monoclinic LiDyO2 (space group P21/c) by r2SCAN → max. polar LO freq. 709 cm^-1
Ba2Ag2AsP (space group P-6m2) by r2SCAN and r2SCAN+rVV10 → max. polar LO freq. 231 cm^-1
hexagonal CsCrF4 (space group P-62m) by r2SCAN+U and HSE06 → max. polar LO freq. 647 cm^-1
orthorhombic Ba2TaO5 (space group Pnma) by r2SCAN and HSE06 → max. polar LO freq. 807 cm^-1
tetragonal CsPO2N2H4 (space group P43212) by r2SCAN → max. polar LO freq. 3480 cm^-1
rhombohedral YI3 (space group R-3) by r2SCAN and r2SCAN+rVV10 → max. polar LO freq. 209 cm^-1
rhombohedral Sr2Pd3O8 (space group R-3m) by r2SCAN → max. polar LO freq. 658 cm^-1
rhombohedral Al2S3 (space group R-3c) by r2SCAN → max. polar LO freq. 487 cm^-1
tetragonal BiGa2Se4 (space group P4/nnc) by r2SCAN and r2SCAN+rVV10 → max. polar LO freq. 296 cm^-1
tetragonal ordered Mg0.5Zn0.5SnAs2 (space group I-4) by r2SCAN and r2SCAN+rVV10 → max. polar LO freq. 319 cm^-1
orthorhombic MgInMoO4 (space group Imma) by r2SCAN+U and HSE06 → max. polar LO freq. 654 cm^-1
triclinic C12H12F4O8Zn (space group P-1) by r2SCAN and r2SCAN+rVV10 → max. polar LO freq. 3194 cm^-1
cubic CdSc2Se4 (space group Fd-3m) by r2SCAN and r2SCAN+rVV10 → max. polar LO freq. 302 cm^-1
Mg2OSe (space group Pmmn) by r2SCAN → max. polar LO freq. 617 cm^-1
monoclinic ZnGe(PO4)2 (space group C2/m) by r2SCAN → max. polar LO freq. 1248 cm^-1
monoclinic AgGeSbO5 (space group C2/c) by r2SCAN → max. polar LO freq. 855 cm^-1